Calculated properties

| compound | space group | case | theory | remark | result | measured |
|---|---|---|---|---|---|---|
| RbScTe2 | P63/mmc | (11-20) surface, 10.6 Å film | GAM | - | calculated E_g 0.95 eV | - |
| Mg₂Pd₅Au₅ | C2/m, monoclinic | - | PBEsol | - | heat of formation -0.39 eV atom⁻¹ | - |
| NaLi₃Be₂S₄ | Cm, monoclinic | - | r²SCAN | - | mean nearest-neighbour (NN) distance of sodium for a coordination number of 10 2.896 Å; mean nearest-neighbour (NN) distance of lithium for a coordination number of 10 2.861 Å | - |
| BaTiTe₃ | C222₁, orthorhombic | - | r2SCAN+rVV10 | - | shortest Ti–Te bond length 2.64 Å; shortest Ba–Te bond length 3.72 Å | - |
| Pt₃Pd₁₃ | Amm2, orthorhombic | neutral Pd-site vacancy (V_{Pd}) (site 7 of 7), 32-atom cell | r²SCAN | - | N(E) within ~0.4 eV of E_F 1.562 states/eV per atom | - |
| CuWO₄ | P1̄, triclinic | (011̄) slab, O termination above Cu | r²SCAN | - | depth of empty surface states below the conduction band minimum 0.75 eV; isotropic surface stress f (tensile positive) 0.7 N/m | - |
| Rb₂BiScTe₄ | P2/m, monoclinic | - | r2SCAN shifted to the HSE06 gap + spin-orbit coupling | - | calculated blueshift of the absorption onset from the bandgap 0.03 eV; direct absorption onset at α = 10 μm⁻¹ 1.81 eV; direct-transition absorption coefficient α(589 nm) 28 per μm; ideal solar cell efficiency for a 0.5 μm thick absorber with direct absorption only 31.3 % | - |
| stannite Cu₂ZnGeS₄ | I4̄2m, tetragonal | +0.8% uniaxial strain along [001] | r²SCAN | - | calculated direct band gap 0.772 eV | unstrained Cu2ZnGeS4 (stannite, I-42m): band gap = 2.25 eV (300 K, direct) |
| Bi₂Te₂Se(0001) [R3̄m]/Sb₂Te₃(0001) [R3̄m] interface | - | - | r2SCAN+rVV10 | - | interfacial work of separation 0.32 J/m^2; smallest cross-interface atomic separation 3.92 Å | - |
| Sr₃Al₂TaO₉ | P3̄m1, trigonal | - | r²SCAN | - | number of electrons in occupied 3p states per Al atom 0.7; centre of gravity of the occupied Al 3p states with respect to the Fermi energy -3.96 eV; number of electrons in occupied 5d states per Ta atom 2.4; centre of gravity of the occupied Ta 5d states with respect to the Fermi energy -3.96 eV; number of electrons in occupied 2p states per O atom 5.1; centre of gravity of the occupied O 2p states with respect to the Fermi energy -2.33 eV | - |
| a-Sr₀.₈Al₀.₂O₀.₆₇N₀.₂₉/4H-SiC interface | - | - | dielectric-dependent PBE0 | a learned potential made the glass | calculated E_g of the dielectric 2.840 eV | - |
| α-MgCl₂ | R3̄m, rhombohedral | at 600 K | r2SCAN+rVV10 | - | median v_g of heat-carrying phonons along the direction of lowest κ 1.9 km/s; median phonon lifetime (heat-carrying modes, minimum-κ direction) 7.6 ps | - |
| Na₅P₃O₁₀ | C2/c, monoclinic | holes | r2SCAN + spin-orbit coupling | The holes are so heavy that they may hop rather than move in bands, which the calculation assumes | thermopower S with 1e+18 carriers/cm³ at 900 K 850 μV/K; thermopower S with 1e+19 carriers/cm³ at 900 K 651 μV/K; thermopower S with 1e+20 carriers/cm³ at 900 K 453 μV/K; thermopower S with 1e+21 carriers/cm³ at 900 K 251 μV/K | - |
| Nb3Sn on Si(111) | - | - | r²SCAN | - | interfacial energy γ 0.08 J/m^2 | - |
| SnGe3Te4 | R3m | 119Sn Mössbauer spectrum | r2SCAN+rVV10 | - | Sn isomer shift δ (vs. CaSnO₃ or SnO₂) 3.34 mm/s; Mössbauer quadrupole splitting of tin 0.10 mm/s; principal EFG component V_zz at the Sn site -1.20 ×10²¹ V/m²; electric field gradient asymmetry η at the tin nucleus 0.00 | - |
| Mg2GaO2(BO3) | Pbam | - | r²SCAN | - | energy above the ground-state hull 0.0 meV/atom; cohesive energy 5.66 eV atom⁻¹; calculated density 4.14 g/cm3 | - |
| FeGa₂GeO₆ | C2/c, monoclinic | - | r2SCAN+U | - | average Bader volume of Fe 9.4 Å^3; average Bader volume of Ga 8.6 Å^3; average Bader volume of Ge 6.1 Å^3; average Bader volume of O 12.4 Å^3 | - |
| Ca2ZnBi2 | Cmc21 | - | HSE06 + spin-orbit coupling | - | intrinsic σ/τ along the a axis at 300 K 6.7 ×10¹⁸ per Ω m s; intrinsic σ/τ along the a axis at 600 K 9.5 ×10¹⁸ per Ω m s; intrinsic σ/τ along the a axis at 900 K 13 ×10¹⁸ per Ω m s; relaxation-time-normalized electrical conductivity of the undoped crystal parallel to the b axis at 300 K 2.9 ×10¹⁸ per Ω m s; relaxation-time-normalized electrical conductivity of the undoped crystal parallel to the b axis at 600 K 3.9 ×10¹⁸ per Ω m s; relaxation-time-normalized electrical conductivity of the undoped crystal parallel to the b axis at 900 K 5.1 ×10¹⁸ per Ω m s | - |
| In₂AlGa₂P₄As | Cm, monoclinic | +2.4% uniaxial strain along [100], other dimensions held | HSE06 | - | mean nearest-neighbour distance 2.433 Å; d_min(In–first shell) 2.539 Å; first-shell In bond distance (max.) 2.645 Å | - |
| K₃TiF₆ | P1̄, triclinic | - | r2SCAN+U | - | C24 -2.4 GPa; C25 0.7 GPa; C26 2.5 GPa; C34 5.6 GPa; C35 14.3 GPa; C36 0.3 GPa | - |
| TiW8 | I4/mmm | (110) surface, 6.7 Å film | PBEsol | - | work function 4.99 eV | - |
| Pt₃AgZn₆ | P2₁/m, monoclinic | - | r²SCAN | - | average net Bader charge per Pt atom -0.85 e; average net Bader charge per Ag atom -0.20 e; average net Bader charge per Zn atom 0.46 e | - |
| KNa₂POS₃ | Cm, monoclinic | +1.5% biaxial strain in the (001) plane | MACE-MPA-0 (machine-learned potential) | - | V/N 23.3 Å3/atom | - |
| Mn₂FeGe | P4/mmm, tetragonal | - | r²SCAN | - | calculated E_g 0.00 eV | - |